Calculated properties

At the r2SCAN level, W3Cr13 [Amm2, no. 38] shows a formation energy of 0.11 eV/atom.